DFT results

We ran r2SCAN on As2O3 (Pna21) and found that its net magnetic moment is 0.00 μB/formula unit.

We ran BEEF-vdW on tetragonal Eu2 Ge2 O1 S6 Zn1 (P-42_1m) (remark: in its own antiferromagnetic order) and found that its net magnetic moment is 0.00 μB/formula unit.

When PrCuGa3 (I4mm) is calculated with r2SCAN+rVV10 (remark: 4f moments left out), the net magnetic moment is 0.00 μB/formula unit.

We ran r2SCAN on Sc2FeCo3 (R-3m) and found that its net magnetic moment is 5.02 μB/formula unit.

We ran r2SCAN on tetragonal Ba1 Fe1 La1 O6 Ru1 (P-42c) (remark: another spin order may be lower) and found that its net magnetic moment is 6.96 μB/formula unit.

We ran r2SCAN on sigma-Ta11Al4 and found that its net magnetic moment is 0.00 μB/formula unit.

We ran PBE on trigonal Mn1 P2 Ti1 (P-3m1) (remark: another spin order may be lower) and found that its net magnetic moment is 2.48 μB/formula unit.

We ran HSE06 on ferroelectric lithium tantalate and found that its net magnetic moment is 0.00 μB/formula unit.

When rhombohedral Cr1 Mo1 N2 (R-3m) is calculated with PBEsol (remark: not the ground state), the net magnetic moment is 2.62 μB/formula unit.

When orthorhombic Bi3 Sc3 Si4 (Pmmm) is calculated with r2SCAN+rVV10, the net magnetic moment is 0.00 μB/formula unit.

We ran r2SCAN on orthorhombic Fe3 W1 (Cmcm) and found that its net magnetic moment is 6.18 μB/formula unit.

When LiZnMnF6 (P321) is calculated with r2SCAN (remark: another spin order may be lower), the net magnetic moment is 4.00 μB/formula unit.